| compound | space group | method | result |
|---|---|---|---|
| BiRuF6 | R-3 | HSE06 | sizes of the largest moments within atomic spheres (Ru) 0.67 μB |
| Li6Fe2O7 | P-1 | HSE06 | sizes of the largest moments within atomic spheres (Fe) 3.17 μB |
| Ce2AcUO8 | Pmmm | HSE06 | sizes of the largest moments within atomic spheres (U) 0.88 μB |
| NiMnI4 | R-3m | HSE06 | sizes of the largest moments within atomic spheres (Mn) 4.61 μB; sizes of the largest moments within atomic spheres (Ni) 1.56 μB; sizes of the largest moments within atomic spheres (I) 0.15 μB |
| SrV(AsO4)2 | C2/m | HSE06 | sizes of the largest moments within atomic spheres (V) 0.79 μB |
| Fe3O2(PO4)2 | P21/c | HSE06 | sizes of the largest moments within atomic spheres (Fe) 3.97 μB; sizes of the largest moments within atomic spheres (O) 0.10 μB |
| Eu2YbWO6 | C2/m | HSE06 | sizes of the largest moments within atomic spheres (Eu) 6.75 μB; sizes of the largest moments within atomic spheres (Yb) 0.95 μB; sizes of the largest moments within atomic spheres (W) 0.44 μB |
| C12H20CoN2O12 | P-1 | HSE06 | sizes of the largest moments within atomic spheres (Co) 2.65 μB |